Simulation summary

compound  symmetry  functional  result  experiment
FeCrO$_{3}$  R-3  r²SCAN+U  E_above_hull 5 meV atom⁻¹; theoretical density 5.21 g/cm^3  FeCrO3 (R-3c): density 5 g/cm³
TlPaI$_{6}$  C2/m  r²SCAN+rVV10  E_above_hull 0.0 meV atom⁻¹; atomisation energy per atom 3.20 eV atom⁻¹; theoretical density 5.41 g/cm^3; formation energy per atom including spin-orbit coupling -0.945 eV atom⁻¹  -
K4RhIr3S8  R-3m  r²SCAN  E_above_hull 0.0 meV atom⁻¹; atomisation energy per atom 4.26 eV atom⁻¹; theoretical density 5.68 g/cm^3; formation energy per atom including spin-orbit coupling -0.895 eV atom⁻¹; cohesive energy E$_{c}$ including the spin-orbit interaction 4.10 eV atom⁻¹  -
AgSb$_{2}$F$_{11}$  I4/mcm  r²SCAN  E_above_hull 18 meV atom⁻¹; atomisation energy per atom 3.54 eV atom⁻¹; theoretical density 4.25 g/cm^3; formation energy per atom including spin-orbit coupling -2.274 eV atom⁻¹  -
Sr$_{6}$CuRu$_{2}$O$_{12}$  C2/m  r²SCAN+U  E_above_hull 0.0 meV atom⁻¹; theoretical density 5.63 g/cm^3  -
K$_{8}$At$_{5}$Br$_{3}$  R-3m  r²SCAN+rVV10  E_above_hull 15 meV atom⁻¹; theoretical density 3.97 g/cm^3; formation energy per atom including spin-orbit coupling -1.585 eV atom⁻¹  -
Cs$_{2}$AlHF$_{4}$  P4/mmm  r²SCAN  E_above_hull 34 meV atom⁻¹; atomisation energy per atom 4.20 eV atom⁻¹; theoretical density 3.71 g/cm^3  -
AgBiP$_{2}$S$_{6}$  P-1  r²SCAN+rVV10  E_above_hull 0.0 meV atom⁻¹; atomisation energy per atom 3.48 eV atom⁻¹; theoretical density 4.33 g/cm^3; formation energy per atom including spin-orbit coupling -0.320 eV atom⁻¹  -